First-principles data

La3RhIn3Ge2 in P-62m was studied in r2SCAN meta-GGA, where its resistivity times mean free path along worst axis equals 55.7 ×10⁻¹⁶ Ω m².

tetragonal Tl₂CdCl₂F₂ in I4/mmm was studied in r²SCAN shifted to the HSE06 gap, where its onset of direct absorption at 1 per μm equals 4.46 eV, its computed onset above band gap equals 0.72 eV, its onset of direct absorption at 10 per μm equals 4.62 eV, its direct absorption at 589 nm equals 0.00 per μm and its efficiency of an ideal solar cell 0.5 μm thick by direct absorption equals 0.0 %.

orthorhombic Pt₂ZnGa₃ in Pmc2₁ was studied in r2SCAN meta-GGA, where its absorption of a small sphere in water (400 to 700 nm) equals 12 μm²/μm³ and its absorption of a small sphere in water (700 to 1350 nm) equals 5.1 μm²/μm³.

Within r2SCAN meta-GGA, orthorhombic Pt₅Zn₂Ga in Pbam is found to have a resistivity times mean free path along worst axis of 20.0 ×10⁻¹⁶ Ω m².

tetragonal Cu₃SbTe₄ in I4̄2m was studied in r2SCAN meta-GGA, where its free path beyond which half of the heat is carried at 300 K by the Boltzmann equation in r2SCAN equals 72.6 nm and its share of the heat-carrying phonons' scattering that is by four-phonon collisions at 300 K by the Boltzmann equation in r2SCAN equals 15.4 %.

Pt2SeS in P-4m2 was studied in r2SCAN meta-GGA, where its bulk over shear modulus equals 4.38, its longitudinal sound speed equals 4.04 km/s, its transverse sound speed equals 1.69 km/s, its mean sound speed equals 1.91 km/s, its Debye temperature equals 209 K and its minimum lattice thermal conductivity equals 0.56 W/(m K).

A F vacancy in orthorhombic RbHfF₅ in Cmce (16g (0.14, 0.21, 0.29)) was studied in r²SCAN with HSE06 band edges, where its transition level above valence band (+1/0) equals 6.88 eV and its transition level below conduction band (+1/0) equals 2.24 eV.

a-Ge₂₂In₁₇Te₆₁ was studied in r²SCAN+rVV10 (remark: a learned potential made the glass), where its harmonic heat capacity (100 K) equals 0.178 J/(g K), its harmonic heat capacity (150 K) equals 0.199 J/(g K), its harmonic heat capacity (200 K) equals 0.207 J/(g K), its harmonic heat capacity (250 K) equals 0.212 J/(g K), its harmonic heat capacity (300 K) equals 0.214 J/(g K) and its harmonic heat capacity (400 K) equals 0.217 J/(g K).

K3Er2YS6 in C2/m was studied in r²SCAN+rVV10, where its electrons per atom (filled shells, K 3p) equals 6.0, its band centre from the valence band top (filled shells, K 3p) equals -12.76 eV, its electrons per atom (filled shells, Er 5d) equals 1.8, its electrons per atom (filled shells, Y 4d) equals 1.7, its electrons per atom (filled shells, S 3p) equals 4.9 and its band centre from the valence band top (filled shells, S 3p) equals -1.50 eV.

Within HSE06 hybrid DFT, an Al vacancy in monoclinic strontium dialuminate (SrAl₄O₇) in C2/c (crystallographic site 8f, atomic coordinates (0.12, 0.44, 0.77)) (remark: further charges may be stable) is found to have a transition level above valence band (-2/-3) of 3.27 eV and a transition level below conduction band (-2/-3) of 2.28 eV.

Within r²SCAN with HSE06 band edges, YSe on O-terminated diamond (111) (remark: this method failed its lab check) is found to have an electron barrier of 4.26 eV and a hole barrier of 1.03 eV.

Ga on AlSb (110) was studied in r²SCAN with HSE06 band edges (remark: this method failed a lab check: a barrier's change between two contacts on one III–V crystal; this method failed a lab check: a barrier's change between two nitrides or other such compounds on Si or Ge), where its electron barrier equals 1.09 eV and its hole barrier equals 0.48 eV.